{"formula": "SrPtGa4", "sg": "Cmcm, #63", "xc": "r²SCAN", "states at the Fermi level per eV per atom of its element (Sr 4d)": 0.27, "states at the Fermi level per eV per atom of its element (Pt 5d)": 0.17, "states at the Fermi level per eV per atom of its element (Ga 4s)": 0.052, "states at the Fermi level per eV per atom of its element (Ga 4p)": 0.24}
{"formula": "amorphous Ti91Si9 oxide", "xc": "r²SCAN+rVV10", "remark": "a learned potential made the glass", "density [g/cm³]": 3.774, "Young's modulus [GPa]": 127.363, "mean coordination of the cations": 5.500, "mean bond length [Å]": 1.915, "formation energy [eV/atom]": -3.247}
{"formula": "1T-CrTe2", "xc": "r²SCANh", "formation energy [eV/atom]": -0.4}
{"formula": "Cs2Li2PuTe4", "sg": "C2/m", "xc": "r²SCAN+rVV10", "mean electron effective mass [m_e]": 6.50}
{"formula": "Sr2ZnIn", "sg": "P4/mmm, #123", "xc": "r²SCAN", "nearest neighbours (Sr–In) [Å]": 3.45, "nearest neighbours (Sr–Zn) [Å]": 3.45}
{"formula": "Ca2NiAu", "sg": "Amm2, #38", "xc": "r²SCAN", "resistivity times mean free path along worst axis [×10⁻¹⁶ Ω m²]": 37.3}
{"formula": "Sc6TeSe5", "sg": "C2/m, #12", "xc": "r²SCAN", "bulk modulus [GPa]": 81}
{"formula": "CuAu(101) on GaPO4(01−12) (berlinite type)", "xc": "r²SCAN+rVV10", "spacing [Å]": 1.93}
{"formula": "Zr2FeRh", "sg": "P4/mmm", "xc": "r²SCAN", "magnetisation [T]": 0.15, "spin polarisation at Fermi level [%]": 46}
{"formula": "Ag(AsF6)F", "sg": "Imma, #74", "xc": "r²SCAN", "mean field temperature [K]": 353, "Curie Weiss temperature [K]": -401, "magnon bandwidth [meV]": 170, "fastest magnon speed [km/s]": 96, "slowest magnon speed [km/s]": 4.2}
{"formula": "Pd3Au2Sn2", "sg": "R-3m, #166", "xc": "r²SCAN", "plasma frequency [eV]": 6.40, "rms Fermi velocity [×10⁵ m/s]": 8.44, "resistivity times mean free path [×10⁻¹⁶ Ω m²]": 10.5, "lowest plasma frequency [eV]": 5.20, "highest plasma frequency [eV]": 6.92, "resistivity times mean free path along best axis [×10⁻¹⁶ Ω m²]": 9.34}
{"formula": "SmMgTl", "sg": "P-62m", "xc": "r²SCAN", "resistivity times mean free path along worst axis [×10⁻¹⁶ Ω m²]": 221}
{"formula": "rock-salt ScSe", "sg": "Fm-3m", "case": "(100) surface", "xc": "r²SCAN", "surface energy [J/m2]": 0.4}
{"formula": "HfVPt6", "sg": "P4/mmm", "xc": "r²SCAN", "resistivity times mean free path along worst axis [×10⁻¹⁶ Ω m²]": 19.9, "spin polarisation of current [%]": 11}
{"formula": "As2S3", "sg": "P31, #144", "xc": "r²SCAN+rVV10", "shear modulus [GPa]": 8, "Young's modulus [GPa]": 20, "experiment": "As2S3 (amorphous): shear modulus = 6.1 GPa, Young's modulus = 15.9 GPa (298 K)"}
{"formula": "HfTe4", "sg": "P4/mcc, #124", "xc": "r²SCAN+rVV10", "shear modulus [GPa]": 25, "Young's modulus [GPa]": 60}
{"formula": "film of Fd-3m C(111) on F-43m DyNiSb(110), fit 2", "xc": "r²SCAN+rVV10", "shortest distance across [Å]": 1.98}
{"formula": "MgS", "sg": "P4/m", "case": "(001) surface", "xc": "r²SCAN", "surface energy [J/m2]": 0.7}
{"formula": "ZnNi3O7", "sg": "R-3, #148", "case": "T = 600 K", "xc": "r²SCAN+U", "median free path (heat carriers) [nm]": 58, "median speed (heat carriers) [km/s]": 4.0, "median lifetime (heat carriers) [ps]": 14}
{"formula": "Nb4Ga3", "sg": "P6/mmm, #191", "case": "uniaxial [1-100] strain of +1%", "xc": "r²SCAN", "lattice constant a [Å]": 5.171, "lattice constant c [Å]": 5.012, "density [g/cm³]": 8.370, "mean distance to the nearest neighbour [Å]": 2.612, "shortest distance from Ga to its first shell of neighbours [Å]": 2.557, "longest distance from Ga to its first shell of neighbours [Å]": 2.921}
{"formula": "Ir(001) on Li3PO4(110) (lithiophosphate structure)", "xc": "r²SCAN+rVV10", "remark": "this method failed a lab check: a work of adhesion's change between two substrates", "work of separation [J/m²]": 0.72, "work of adhesion (at most twice the metal's surface energy) [J/m²]": 0.72, "contact angle [degrees]": 143}
{"formula": "NaHf2Ta4Bi2 (001)", "sg": "Pmmm, #47", "xc": "r²SCAN", "surface energy [J/m2]": 0.2}
{"formula": "MgHfO3", "sg": "R-3", "case": "electrons", "xc": "r²SCAN + SOC", "Seebeck coefficient at 600 K (doping 1e+18 per cm³) [μV/K]": -825, "Seebeck coefficient at 600 K (doping 1e+19 per cm³) [μV/K]": -627, "Seebeck coefficient at 600 K (doping 1e+20 per cm³) [μV/K]": -428, "Seebeck coefficient at 600 K (doping 1e+21 per cm³) [μV/K]": -227}
{"formula": "Rb4Cd4O2Se3S", "sg": "P1, #1", "xc": "r²SCAN", "volume [Å³/atom]": 27}